Computed values

interface between Sc0.7Ga0.3O1.5 and InGaAs2
functional: dielectric-dependent PBE0
remark: a learned potential made the glass; this method failed its lab check
theoretical electronic band gap of the insulating layer: 5.710 eV

interface between Tb0.9Ta0.1O1.37N0.15 and GaN
functional: dielectric-dependent PBE0
remark: a learned potential made the glass; 4f levels left out
theoretical electronic band gap of the insulating layer: 4.676 eV

interface between MgO and GaSb
functional: dielectric-dependent PBE0
remark: a learned potential made the glass; this method failed its lab check
theoretical electronic band gap of the insulating layer: 5.660 eV

interface between Al0.7Si0.3O1.65 and GaN
functional: dielectric-dependent PBE0
remark: a learned potential made the glass
theoretical electronic band gap of the insulating layer: 7.87 eV

interface between Sr0.6Zr0.4O1.02N0.25 and GaN
functional: dielectric-dependent PBE0
remark: a learned potential made the glass
theoretical electronic band gap of the insulating layer: 3.816 eV

interface between Al0.7B0.3O1.5 and GaN
functional: dielectric-dependent PBE0
remark: a learned potential made the glass
theoretical electronic band gap of the insulating layer: 8.16 eV

amorphous La1O1.09N0.27 on monolayer WS2
functional: dielectric-dependent PBE0
remark: a learned potential made the glass; this method failed its lab check
theoretical electronic band gap of the insulating layer: 3.208 eV

interface between Ba0.8Ti0.2O1.2 and GaN
functional: dielectric-dependent PBE0
remark: a learned potential made the glass
theoretical electronic band gap of the insulating layer: 4.648 eV

interface between Hf0.8Mg0.2O1.1N0.47 and GaN
functional: dielectric-dependent PBE0
remark: a learned potential made the glass
theoretical electronic band gap of the insulating layer: 4.484 eV

interface between Ta2O5 and 4H-SiC
functional: dielectric-dependent PBE0
remark: a learned potential made the glass
theoretical electronic band gap of the insulating layer: 5.68 eV

interface between Si0.5Ti0.5O1.71N0.19 and 4H-SiC
functional: dielectric-dependent PBE0
remark: a learned potential made the glass
theoretical electronic band gap of the insulating layer: 5.582 eV

amorphous Al0.7Zr0.3O1.65 on GaN
functional: dielectric-dependent PBE0
remark: a learned potential made the glass
theoretical electronic band gap of the insulating layer: 6.868 eV